According to HSE06 with spin–orbit coupling, electrons in Ca2Bi2O7 (space group Imma) has a maximum S²σ/τ at 300 K of 2.2 ×10¹⁰ W/(m K² s), a maximum S²σ/τ at 600 K of 6.2 ×10¹⁰ W/(m K² s) and a maximum S²σ/τ at 900 K of 11 ×10¹⁰ W/(m K² s).
According to r²SCAN with spin–orbit coupling, p-type conduction in AuSr2As (space group Fm-3m) (remark: The undoped crystal's own electrons and holes change the coefficient by 10 μV/K or more up to 10¹⁸ per cm³ at 600 K and up to 10¹⁹ at 900 K, and the second set's often at heavier doping and lower temperature too. Those values hang on the gap, and on giving electrons and holes the same relaxation time. r2SCAN usually makes a gap too narrow. HSE06 gives these bands a gap of 0.72 eV) has a maximum S²σ/τ at 300 K of 28 ×10¹⁰ W/(m K² s), a maximum S²σ/τ at 600 K of 83 ×10¹⁰ W/(m K² s) and a maximum S²σ/τ at 900 K of 130 ×10¹⁰ W/(m K² s).
According to HSE06 with spin–orbit coupling, p-type conduction in YAP (AlYO3) has a maximum S²σ/τ at 300 K of 17 ×10¹⁰ W/(m K² s), a maximum S²σ/τ at 600 K of 32 ×10¹⁰ W/(m K² s) and a maximum S²σ/τ at 900 K of 36 ×10¹⁰ W/(m K² s).
According to r²SCAN with spin–orbit coupling, p-type conduction in Ga2SrS4 (space group Cccm) has a maximum S²σ/τ at 300 K of 19 ×10¹⁰ W/(m K² s), a maximum S²σ/τ at 600 K of 36 ×10¹⁰ W/(m K² s) and a maximum S²σ/τ at 900 K of 49 ×10¹⁰ W/(m K² s).